DFT results

compound & symmetry & method & magnetic moment per atom [μB/atom] \\
\hline
Ni3Si & Pm-3m & PBE+D3 & 0.00 \\